First-principles data

With DFT (PBE), we obtain for Cs2SnI6 in Fm-3m a cell volume V (Z = 4) of 1747 Å³.
With r²SCAN+rVV10, we obtain for FrCl<sub>4</sub> in P1, triclinic a volume of the unit cell (10 atoms) of 340.0 Å³.
Calculations on ordered Mg<sub>0.75</sub>Zn<sub>0.25</sub>O in Pm-3m, cubic with LAK yield a unit-cell volume (8 atoms) of 76.36 Å³.
With mBEEF, we obtain for W<sub>2</sub>MoRu in Fm-3m, cubic a volume of the unit cell of 238.8 Å³, a number of atoms in the cell of 16 and a volume per atom of 14.92 Å³.
Calculations on CuSCO<sub>3</sub>F<sub>3</sub> in R-3, rhombohedral with SevenNet-0+D3(BJ) (machine-learned potential) yield a unit-cell volume (hexagonal axes, 54 atoms) of 655.5 Å³.
Calculations on PbLa<sub>2</sub>SnO<sub>6</sub> in R3, rhombohedral with DFT (PBEsol) yield a volume of the unit cell (hexagonal axes) of 481.0 Å³ and a number of formula units Z of 3.
With PET-OMAD-S (machine-learned potential), we obtain for B2 YAu in Pm-3m a unit cell volume (2 atoms) of 44.64 Å³ and a volume per atom of 22.32 Å³.
Calculations on MgAu<sub>2</sub>Al in P6<sub>3</sub>/mmc, hexagonal with hybrid DFT (HSE06) yield a volume of the conventional unit cell of 143.7 Å³, a number of formula units Z of 2 and a volume per atom of 17.96 Å³.